## LiNCO (space group R3m)
GGA-PBEsol results
remark: doubtful
orientationally averaged effective hole mass (harmonic average): 2.039 m₀